Simulation summary

SnZnOx glass (Sn:Zn = 56:44)
functional: r2SCAN+rVV10
remark: a learned potential made the glass
vibrational entropy at 300 K: 2.53 k_B per atom
ZPE: 64.8 meV/atom

Te0.66Ga0.28Se0.06 glass
functional: r2SCAN+rVV10
remark: a learned potential made the glass
vibrational entropy at 300 K: 5.48 k_B per atom
ZPE: 21.3 meV/atom

La0.38Nb0.34Hf0.28O1.98 glass
functional: r2SCAN+rVV10
remark: a learned potential made the glass
vibrational entropy at 300 K: 2.65 k_B per atom
ZPE: 63.5 meV/atom

Ta0.95Ge0.05Ox glass
functional: r2SCAN+rVV10
remark: a learned potential made the glass
vibrational entropy at 300 K: 2.47 k_B per atom
ZPE: 72.0 meV/atom

silicon barium aluminum oxynitride glass (Si0.66Ba0.18Al0.16O0.551N0.793)
functional: r2SCAN+rVV10
remark: a learned potential made the glass
vibrational entropy at 300 K: 1.76 k_B per atom
ZPE: 96.7 meV/atom

Zr0.75Al0.15Ta0.1O1.98 glass
functional: r2SCAN+rVV10
remark: a learned potential made the glass
vibrational entropy at 300 K: 2.18 k_B per atom
ZPE: 71.7 meV/atom

Te0.44As0.3Ge0.26 glass
functional: r2SCAN+rVV10
remark: a learned potential made the glass
vibrational entropy at 300 K: 5.26 k_B per atom
ZPE: 23.3 meV/atom

Sn0.53Si0.27Ga0.2O1.9 glass
functional: r2SCAN+rVV10
remark: a learned potential made the glass
vibrational entropy at 300 K: 2.16 k_B per atom
ZPE: 79.0 meV/atom

silicon magnesium oxynitride glass (Si0.73Mg0.27O0.342N0.925)
functional: r2SCAN+rVV10
remark: a learned potential made the glass
vibrational entropy at 300 K: 1.44 k_B per atom
ZPE: 102 meV/atom

Si0.56Ge0.23Na0.21O1.69 glass
functional: r2SCAN+rVV10
remark: a learned potential made the glass
vibrational entropy at 300 K: 2.04 k_B per atom
ZPE: 91.0 meV/atom

glassy Fe0.64Si0.19Zr0.17
functional: r²SCAN
remark: a learned potential made the glass
vibrational entropy at 300 K: 3.46 k_B per atom
ZPE: 38.8 meV/atom

Nb0.5Ti0.5O2.25 glass
functional: r2SCAN+rVV10
remark: a learned potential made the glass
vibrational entropy at 300 K: 2.20 k_B per atom
ZPE: 73.1 meV/atom

amorphous Si63B22Zn15 oxide
functional: r2SCAN+rVV10
remark: a learned potential made the glass
vibrational entropy at 300 K: 1.82 k_B per atom
ZPE: 105 meV/atom

Se0.5Ge0.34Te0.16 glass
functional: r2SCAN+rVV10
remark: a learned potential made the glass
vibrational entropy at 300 K: 4.99 k_B per atom
ZPE: 26.4 meV/atom

indium tin gallium oxide glass (Sn/(In+Sn+Ga) = 0.17, Ga/(In+Sn+Ga) = 0.06)
functional: r2SCAN+rVV10
remark: a learned potential made the glass
vibrational entropy at 300 K: 2.63 k_B per atom
ZPE: 62.2 meV/atom

silicon oxynitride glass (SiO1.333N0.444)
functional: r2SCAN+rVV10
remark: a learned potential made the glass; the cells have voids
vibrational entropy at 300 K: 1.52 k_B per atom
ZPE: 107 meV/atom